Computed values

Q: What does r²SCAN give for YIr2Ga2 (No. 139)?
A: The atomic volume is 18 A^3/atom.

Q: What does r²SCAN give for a disordered solid solution of YGa0.267Si0.733 (No. 63)?
A: The atomic volume is 22 A^3/atom.